DFT results

crystal	space group	functional	result
BaInIO₆	P312, No. 149	r2SCAN shifted to the HSE06 gap	refractive index at 589 nm (across c) 1.82; refractive index at 589 nm (along c) 1.79
Ba₂MgV₂Si₄O₁₄	P1, No. 1	r2SCAN+U shifted to the HSE06 gap	refractive index at 589 nm (nearly perpendicular to the bc plane) 1.72; refractive index at 589 nm (at 44° from b) 1.76; refractive index at 589 nm (at 46° from c) 2.01
AcTh₂GeN₅	I4/mcm, No. 140	r2SCAN shifted to the HSE06 gap	refractive index at 589 nm (across c) 2.83; refractive index at 589 nm (along c) 2.78
La₂SnS₅ (lanthanum tin sulfide)	Pbam, No. 55	r2SCAN shifted to the HSE06 gap	refractive index at 589 nm (along a) 3.09; refractive index at 589 nm (along b) 3.02; refractive index at 589 nm (along c) 3.01